At the DFT-PBEsol level, CaCN2 (R-3m) (-0.75% biaxial strain in the (0001) plane) shows a strain normal to the (0001) plane of 0.404 %. According to DFT-PBE, Al2AsSb (R3m) (-0.75% biaxial strain in the (0001) plane) has a strain normal to the (0001) plane of 0.386 %. At the DFT-PBEsol level, GaBNP (P3m1) (under biaxial strain of +3.6% in the (0001) plane) shows a strain normal to the (0001) plane of -0.770 %. At the DFT-PBEsol level, ordered Sc$_{0.5}$Al$_{0.5}$N (P3m1) (under biaxial strain of +2.4% in the (0001) plane) shows a strain normal to the (0001) plane of -4.559 %. At the DFT (r2SCAN) level, ordered Si$_{0.5}$Sn$_{0.5}$ (P6$_{3}$mc) (under biaxial strain of +0.75% in the (0001) plane) shows a strain normal to the (0001) plane of -0.246 %. According to DFT-PBEsol, Ti2AlN (P63/mmc) (-1% biaxial strain in the (0001) plane) has a strain normal to the (0001) plane of 0.627 %. According to DFT-PBEsol, YScGaN3 (P3m1) (-0.75% biaxial strain in the (0001) plane) has a strain normal to the (0001) plane of 0.392 %. At the DFT-PBEsol level, HfSiC2 (P3m1) (+0.8% biaxial strain in the (0001) plane) shows a strain normal to the (0001) plane of -0.912 %. At the DFT-PBEsol level, wurtzite silicon carbide (under biaxial strain of +1% in the (0001) plane) shows a strain normal to the (0001) plane of -0.205 %. At the PBE+D3(BJ) level, GaBNAs (P$\bar{6}$m2) (under biaxial strain of -0.5% in the (0001) plane) (remark: doubtful) shows a strain normal to the (0001) plane of 0.035 %. According to DFT (r2SCAN), 3R-CuRhO$_{2}$ (under biaxial strain of +0.8% in the (0001) plane) has a strain normal to the (0001) plane of -0.582 %. At the DFT-PBEsol level, NiAs-type PtSn (P63/mmc) (-1.2% biaxial strain in the (0001) plane) shows a strain normal to the (0001) plane of 0.748 %. At the DFT-PBEsol level, ScIn3B3 (R3m) (+1.5% biaxial strain in the (0001) plane) shows a strain normal to the (0001) plane of -1.160 %. According to DFT-PBEsol, β-molybdenum diboride (R$\bar{3}$m) (under biaxial strain of +1% in the (0001) plane) has a strain normal to the (0001) plane of -0.489 %. At the DFT-PBEsol level, hexagonal gallium nitride (under biaxial strain of -0.75% in the (0001) plane) (remark: doubtful) shows a strain normal to the (0001) plane of 0.381 %. At the DFT-PBEsol level, ordered Sc$_{0.5}$In$_{0.5}$N (P3m1) (under biaxial strain of -1% in the (0001) plane) shows a strain normal to the (0001) plane of 1.268 %. According to DFT-PBEsol, lonsdaleite (carbon) (under biaxial strain of +2% in the (0001) plane) has a strain normal to the (0001) plane of -0.047 %. At the DFT-PBEsol level, Ti$_{2}$AlC MAX phase (P6$_{3}$/mmc) (under biaxial strain of +2% in the (0001) plane) shows a strain normal to the (0001) plane of -0.884 %. At the DFT-PBEsol level, Y$_{2}$SSe$_{2}$ (P$\bar{6}$m2) (under biaxial strain of +2% in the (0001) plane) shows a strain normal to the (0001) plane of -0.335 %. At the rev-vdW-DF2 level, bulk Janus 2H-MoSSe (under biaxial strain of -1% in the (0001) plane) shows a strain normal to the (0001) plane of 0.453 %. At the DFT (r2SCAN) level, LaAuGe (P6$_{3}$mc) (under biaxial strain of +0.75% in the (0001) plane) shows a strain normal to the (0001) plane of -0.906 %.